Task: estimate the hybrid DFT (HSE06) result for TaCrMg₂N₄ in P2/m, no. 10.
Answer: net magnetic moment 0.00 μB per formula unit

Task: estimate the DFT (r2SCAN) result for Ge₂ICl₃ in Cm, no. 8.
Answer: magnetic moment 0.00 μB per formula unit

Q: What does hybrid DFT (HSE06) give for Pd2HfGa in Fm-3m?
A: The net moment per formula unit is 0.00 μB.

Task: estimate the DFT (r2SCAN) result for NH₄CuCl₃ in P4̄m2, no. 115.
Answer: net magnetic moment 0.00 μB/formula unit